Calculations on Pd$_3$TeS$_3$Se$_2$ in #8 with OFR2 yield a volume of the conventional unit cell (18 atoms) of 341.8 Å³.
With r2SCAN+D3(BJ)-ATM, we obtain for the rhodium zinc germanide Rh$_2$ZnGe in #225 a cell volume V (Z = 4) of 213.9 Å³.
With r²SCAN, we obtain for the tin cadmium zinc selenide Sn$_2$CdZnSe$_4$ in #121 a unit cell volume of 501.3 Å³ and a number of formula units Z of 2.
Calculations on MoOs6Si in P-6m2 with r²SCAN yield a conventional cell volume (Z = 1) of 112.5 Å³.
Calculations on the tantalum silver carbide Ta$_2$Ag$_2$C in #166 with HSE yield a volume of the conventional unit cell (hexagonal axes) of 233.7 Å³ and a number of formula units Z of 3.
Calculations on NiCoSi4 in R-3m with PET-OMat-S (machine-learned potential) yield a cell volume V (hexagonal axes, Z = 3) of 233.2 Å³.
Calculations on BaSr2TiSn2O9 in P3m1 with GGA-PBEsol yield a unit cell volume of 195.8 Å³ and a number of formula units Z of 1.
With GGA-PBE, we obtain for TaNbCo6 in P-6m2 a unit cell volume of 95.70 Å³, a number of formula units Z of 1 and a volume per atom of 11.96 Å³.
With PET-OMat-S (machine-learned potential), we obtain for monoclinic Sn₃SSeTe in No. 5 a cell volume of 345.5 Å³ and a number of atoms in the cell of 12.
Calculations on Nb2MoVO8 in Pm with GGA-PBEsol yield a unit cell volume (12 atoms) of 132.1 Å³.
Calculations on the zirconium niobium silicide ZrNb$_3$Si$_4$ in #47 with GGA-PBEsol yield a volume of the unit cell (8 atoms) of 127.3 Å³ and a volume per atom of 15.91 Å³.
Calculations on In$_4$NAs$_2$Sb in #156 with r2SCAN+SOC yield a unit cell volume (8 atoms) of 212.1 Å³ and a volume per atom of 26.51 Å³.
Calculations on the zirconium niobium vanadium nitride ZrNbVN$_3$ in #164 with GGA-PBEsol yield a unit cell volume (12 atoms) of 122.0 Å³.
Calculations on H2As2ZrO6 in P-3 with SevenNet-0+D3(BJ) (machine-learned potential) yield a unit-cell volume of 149.0 Å³, a number of atoms in the cell of 11 and a volume per atom of 13.54 Å³.
With r²SCAN, we obtain for the titanium rhenium iron oxide Ti$_3$Re$_2$FeO in #227 a unit cell volume (Z = 16) of 1514 Å³.
Calculations on CaAu$_2$Zn$_5$ intermetallic in #71 with GGA-PBEsol yield a unit-cell volume (Z = 2) of 283.5 Å³.